DFT results

Formula  Space group  Theory  Magnetic moment [μB per atom]
CuZnAuSiTe₄  I4̄  HSE  0.00
Ba2Rh2Sn  C2/c  r²SCAN+rVV10  0.00
intermetallic Sr₂Co₃  P3̄m1  r²SCAN+rVV10  0.00
Am2Ta2O7  Fd-3m  r²SCAN  1.27
Rh2HfIn  Fm-3m  r²SCAN  0.12
rubidium copper plutonium oxide Rb₂CuPu₃O₁₂  P1̄  r²SCAN  0.06
SrLaTa₂O₃N₃  Pmc2₁  HSE  0.00
TaNCl₂  P6₃/m  r²SCAN+rVV10  0.00
scandium tin oxide Sc₅Sn₃O  P6₃/mcm  r²SCAN+rVV10  0.00
calcium magnesium telluride Ca₃MgTe₄  Cmmm  r²SCAN  0.00
intermetallic Ca₂Pd₂Bi  Immm  r²SCAN  0.00
GdAu2Mg  Fm-3m  TASK  1.87